Computed values

Formula; Space group; Theory; Result
InO; I4/mmm; r2SCAN; "unit-cell volume 145.7 Å³; number of formula units Z 4"
Mg20Sb13; R-3m; r²SCAN+rVV10; unit-cell volume (hexagonal axes, Z = 6) 5831 Å³
intermetallic LiMgHg₂; P4/mmm; r2SCAN; "unit-cell volume (4 atoms) 76.68 Å³; volume per atom 19.17 Å³"
lithium tin antimonide (LiSnSb); F-43m; PBEsol; "unit-cell volume 280.9 Å³; number of formula units Z 4"
potassium strontium phosphide (KSrP); Pnma; r²SCAN+rVV10; unit-cell volume (12 atoms) 376.1 Å³
VRuCoPt; P-1; PET-OMat-S (machine-learned potential); "unit-cell volume 52.60 Å³; number of atoms in the cell 4"
cadmium mercury sulfide (CdHg₂S₃); I-4m2; Stillinger-Weber (force field); "unit-cell volume 300.4 Å³; number of formula units Z 2; volume per atom 25.03 Å³"
Si₂O₃F₂; Cc; r²SCAN+rVV10; "unit-cell volume 379.4 Å³; number of atoms in the cell 28"
alpha-PbO2-type SnO₂; Pbcn; r2SCAN; "unit-cell volume 142.4 Å³; number of formula units Z 4"
intermetallic PdCuAu; I4mm; r2SCAN; "unit-cell volume 87.66 Å³; number of atoms in the cell 6"
intermetallic MgMo₂Rh₃; P4/mmm; r2SCAN; "unit-cell volume 87.77 Å³; number of atoms in the cell 6"
MoAu5P4; P4/mmm; r²SCAN+rVV10; "unit-cell volume 173.2 Å³; number of formula units Z 1"
Ba₂AgO₂Br₂; I4/mmm; r²SCAN+rVV10; "unit-cell volume 316.1 Å³; number of formula units Z 2; volume per atom 22.58 Å³"
Ir2PtCoSi4; Pm; MACE-MPA-0 (machine-learned potential); unit-cell volume (8 atoms) 112.4 Å³
Mg₂PCl; R3m; PBE+D3(BJ); "unit-cell volume (hexagonal axes) 292.7 Å³; number of formula units Z 3"
scandium indium oxide (ScInO₃); I4/mcm; PBEsol; "unit-cell volume 251.8 Å³; number of formula units Z 4; volume per atom 12.59 Å³"
zirconium titanium nitride (ZrTi₂N₄); Cmcm; r²SCAN+D3(BJ); unit-cell volume (Z = 4) 287.4 Å³
CuAsSe; P-3m1; LDA; "unit-cell volume 127.6 Å³; number of atoms in the cell 6; volume per atom 21.27 Å³"
Ba2TiTaO6; Fm-3m; r2SCAN; "unit-cell volume 533.0 Å³; number of atoms in the cell 40"
L12 NbCo₃; Pm-3m; HSE06; unit-cell volume (4 atoms) 46.02 Å³
ordered Sn₀.₂₅Si₀.₂₅Ge₀.₅; Pmn2₁; PBEsol; "unit-cell volume (8 atoms) 197.1 Å³; volume per atom 24.64 Å³"
Al4PAs3; I-42m; PET-OMAD-S (machine-learned potential); "unit-cell volume 355.9 Å³; number of formula units Z 2"
intermetallic Sc₃Pd₂Ni; P4/mmm; r²SCAN+rVV10; "unit-cell volume (6 atoms) 101.6 Å³; volume per atom 16.93 Å³"
In5GaP6; Pm; PET-OMat-S (machine-learned potential); "unit-cell volume 305.5 Å³; number of atoms in the cell 12"